{"compound": "intermetallic Sc5Pt3", "space_group": "P63/mcm", "method": "r2SCAN+rVV10", "volume [Å³/atom]": 19}
{"compound": "intermetallic MoRh2Zn", "space_group": "P4/mmm", "method": "HSE06", "formation energy [eV/atom]": -0.4}
{"compound": "ZrIn3", "space_group": "I4/mmm", "method": "r²SCAN", "density [g/cm³]": 8.08, "energy above competing phases [meV/atom]": -8, "cohesive energy [eV/atom]": 3.55, "states at Fermi level [per eV per atom]": 0.32}
{"compound": "ordered Al2CSe0.5S0.5", "space_group": "I-4", "system": "p-type carriers", "method": "HSE06+SOC", "highest power factor over relaxation time (with a coefficient of at least 100 microvolt per K, 300 K) [×10¹⁰ W/(m K² s)]": 23}
{"compound": "RbK2IrH6", "space_group": "Fm-3m", "method": "r2SCAN shifted to the HSE06 gap+SOC", "onset of direct absorption at 10 per μm [eV]": 5.80, "direct absorption at 589 nm [per μm]": 0.00, "efficiency of an ideal solar cell 0.5 μm thick by direct absorption [%]": 0.0}
{"compound": "vanadium nickel germanide V6NiGe", "space_group": "Pm-3", "system": "(312)-oriented surface", "method": "PBEsol", "surface energy [J/m2]": 2.7}
{"compound": "SrRh2SiGe", "space_group": "I4mm", "method": "vdW-DF-cx", "remark": "doubtful: it includes the strain energy of another functional's geometry", "formation energy [eV/atom]": -0.9}
{"compound": "AsCuIn2S2", "space_group": "I-4m2", "method": "r2SCAN+SOC", "remark": "The undoped crystal's own electrons and holes change the coefficient by 10 μV/K or more up to 10¹⁹ per cm³ at 300 K, up to 10²⁰ at 600 K and up to 10²⁰ at 900 K, and the second set's often at heavier doping and lower temperature too. Those values, of which some even have their sign reversed, hang on the overlap, and on giving electrons and holes the same relaxation time. r2SCAN can close a real gap", "undoped Seebeck coefficient (a, 600 K) [μV/K]": -42, "undoped Seebeck coefficient (a, 900 K) [μV/K]": -44, "undoped Seebeck coefficient (c, 900 K) [μV/K]": -75}
{"compound": "intermetallic VZn13", "space_group": "C2/m", "method": "r²SCAN", "field gradient Vzz (V) [×10²¹ V/m²]": -2.66, "field gradient's asymmetry (V)": 0.32, "quadrupole coupling size (V) [MHz]": 3.35, "highest NQR line (V) [MHz]": 0.710}
{"compound": "gallium selenide GaSe2", "space_group": "P-1", "method": "LDA", "volume [Å³/atom]": 24}
{"compound": "gallium selenide Ga2Se5", "space_group": "C2/m", "method": "rev-vdW-DF2", "step in the vacuum level across a free layer [eV]": 0.00}
{"compound": "Ba2GeS2Se2", "space_group": "P21/m", "system": "(010)-oriented surface, Se-terminated, with Ba2GeS2 beneath, from the bulk band edges", "method": "HSE06", "surface electron affinity [eV]": 3.2}
{"compound": "intermetallic Gd2Pd2In", "space_group": "P4/mbm", "method": "r²SCAN", "nearest neighbours (Pd–Pd) [Å]": 2.79, "nearest neighbours (Gd–Pd) [Å]": 2.86, "nearest neighbours (Pd–In) [Å]": 3.04}
{"compound": "trigonal Si3N4 (10-10)/cubic antiperovskite Ca3PN (110) heterojunction", "method": "r2SCAN+rVV10 with HSE06 band edges", "valence offset (film less substrate) [eV]": -3.01, "conduction offset (film less substrate) [eV]": 1.52}
{"compound": "C2H8BrN", "space_group": "C2/c", "method": "r2SCAN+rVV10", "electron density of states mass [m_e]": 1.0, "effective density of conduction states at 300 K [per cm³]": 2.6e+19, "distance to the next conduction band [eV]": 0.25, "hole mass [m_e]": 3.0, "hole density of states mass [m_e]": 3.4, "effective density of valence states at 300 K [per cm³]": 1.6e+20}
{"compound": "rhodium gold germanide Rh2AuGe4", "space_group": "R-3m", "method": "r²SCAN", "electrons per atom (filled shells, Ge 4p)": 2.6, "band centre from the Fermi level (filled shells, Ge 4p) [eV]": -3.85}